## Mo2SiS6 in Cmm2
r2SCAN+rVV10 results
conventional cell volume (36 atoms): 799.2 Å³
volume per atom: 22.20 Å³

## Si3Te2O12 in R-3
r²SCAN results
conventional cell volume (hexagonal axes, 102 atoms): 1350 Å³

## ZrCrN2 in P4/mmm
DFT-LDA results
conventional cell volume (4 atoms): 41.16 Å³

## Ba4Zn2BiSb3 in Cm
GGA-PBEsol results
conventional cell volume (Z = 2): 709.7 Å³
volume per atom: 35.48 Å³